Simulation summary

According to r2SCAN+rVV10, Cmcm CsCuO(110) on 4H SiC(10-10) has an interfacial work of separation of 0.367 J/m², a shortest nearest-neighbour distance across the interface of 3.35 Å and an interface dipole potential of -2.56 eV.

At the r2SCAN+rVV10 level, R-3 ZnGeO3(0001) on P-421m BaSe3(100) shows an interfacial work of separation of 0.48 J/m², a shortest nearest-neighbour distance across the interface of 2.47 Å and an interface dipole potential of 0.52 eV.

According to r2SCAN+rVV10, La₂Si₂O₇(001) (P2₁/c) on Bi₂TeO₆(110) (Cmce) has an interfacial work of separation of 1.47 J/m² and a shortest nearest-neighbour distance across the interface of 2.16 Å.

According to r2SCAN+rVV10, P21/c Ba2TiO4(001) on R-3m NaHoS2(10-14) has an interfacial work of separation of 1.00 J/m², a shortest nearest-neighbour distance across the interface of 2.23 Å and an interface dipole potential of -2.06 eV.

According to r2SCAN+rVV10, MgCl₂(0001) (P3̄m1) on RuAs₂(001) (Pnnm) has an interfacial work of separation of 0.234 J/m², a shortest nearest-neighbour distance across the interface of 3.01 Å and an interface dipole potential of -0.725 eV.

At the r2SCAN+rVV10 level, Tb₂O₂Te(103) (I4/mmm) on Bi₂Te₂Se(0001) (R3̄m) shows an interfacial work of separation of 0.41 J/m² and a shortest nearest-neighbour distance across the interface of 3.07 Å.

According to r2SCAN+rVV10, Sm(0001) (P6₃/mmc) on BaSiN₂(010) (Cmce) (remark: this method failed a lab check: work of separation) has an interfacial work of separation of 0.71 J/m².

At the r2SCAN+rVV10 level, an In(101) coating on rock salt-type VN(110) shows an interfacial work of separation of 1.87 J/m², a min(W_sep, 2γ_metal) of 1.03 J/m², a contact angle of 0 degrees and an interfacial distance of 2.13 Å.

At the r2SCAN+rVV10 level, Cu₃Al(100) (Pmmn) on Ho₂O₂Se(0001) (P3̄m1) (remark: this method failed a lab check: work of separation) shows an interfacial work of separation of 1.05 J/m².

At the r2SCAN+rVV10 level, RuO₂(100) (P4₂/mnm) on ScPt₃(110) (Pm3̄m), coincidence cell 2 shows an interfacial work of separation of 2.59 J/m², a shortest nearest-neighbour distance across the interface of 2.02 Å and a contact potential difference Φ(film) − Φ(substrate) of 2.10 eV.

At the r2SCAN+rVV10 level, MgI₂(011̄1) (P3̄m1) on Tb₂O₂Te(101) (I4/mmm) shows an interfacial work of separation of 0.692 J/m², a shortest nearest-neighbour distance across the interface of 1.96 Å and an interface dipole potential of 1.95 eV.

According to r2SCAN+rVV10, R-3m As(0001) on Im-3m W(111) has an interfacial work of separation of 3.25 J/m², a shortest nearest-neighbour distance across the interface of 2.55 Å and a contact potential difference Φ(film) − Φ(substrate) of 0.428 eV.

At the r2SCAN+rVV10 level, 4H SiC(112̄0) on Lu₂O₃(100) (Ia3̄) shows an interfacial work of separation of 1.86 J/m², a shortest nearest-neighbour distance across the interface of 1.63 Å and an interface dipole potential of 0.448 eV.

At the r2SCAN+rVV10 level, LaGa₂(101̄1) (P6/mmm) on BN(110) (F4̄3m) (remark: this method failed a lab check: work of separation) shows an interfacial work of separation of 1.01 J/m².

At the r2SCAN+rVV10 level, C2/m Nb2Se(100) on Fm-3m Ir(110) shows an interfacial work of separation of 3.67 J/m², a shortest nearest-neighbour distance across the interface of 2.54 Å and a contact potential difference Φ(film) − Φ(substrate) of -1.02 eV.

At the r2SCAN+rVV10 level, NiSi(001) (Pnma) on LaMg(110) (Pm3̄m) shows an interfacial work of separation of 2.87 J/m², a shortest nearest-neighbour distance across the interface of 2.64 Å and a contact potential difference Φ(film) − Φ(substrate) of 1.27 eV.

According to r2SCAN+rVV10, GdScO₃(100) (Pnma) on CeO₂(110) (Fm3̄m) has an interfacial work of separation of 1.55 J/m², a shortest nearest-neighbour distance across the interface of 2.19 Å and an interface dipole potential of 0.43 eV.

According to r2SCAN+rVV10, R-3m RbNdO2(0001) on R-3m BaNiF6(11-20) has an interfacial work of separation of 0.931 J/m², a shortest nearest-neighbour distance across the interface of 2.67 Å and an interface dipole potential of -5.31 eV.

At the r2SCAN+rVV10 level, a Sn(100) coating on ruthenium diboride-type OsB₂(110) shows an interfacial work of separation of 1.82 J/m², a min(W_sep, 2γ_metal) of 1.19 J/m², a contact angle of 0 degrees and an interfacial distance of 2.26 Å.

According to r2SCAN+rVV10, SnS₂(0001) (P3̄m1) on PbF₄(001) (I4/mmm) has an interfacial work of separation of 0.219 J/m², a shortest nearest-neighbour distance across the interface of 2.93 Å and an interface dipole potential of -1.79 eV.

According to r2SCAN+rVV10, CrO₂(100) (P4₂/mnm) on Ba₂PbO₄(001) (I4/mmm) (remark: this method failed a lab check: work of separation) has an interfacial work of separation of 0.79 J/m².

At the r2SCAN+rVV10 level, bilayer NiPS3 (remark: this method failed a lab check: work of separation) shows a work of adhesion of 0.278 J/m².

At the r2SCAN+rVV10 level, I4/mmm NbPd3(001) on P6/mmm TiB2(10-12) shows an interfacial work of separation of 4.35 J/m², a shortest nearest-neighbour distance across the interface of 2.15 Å and a contact potential difference Φ(film) − Φ(substrate) of -0.35 eV.

According to r2SCAN+rVV10, CdCN₂(011̄2) (R3̄m) on Si(100) (Fd3̄m) has an interfacial work of separation of 1.42 J/m², a shortest nearest-neighbour distance across the interface of 1.79 Å and an interface dipole potential of -1.44 eV.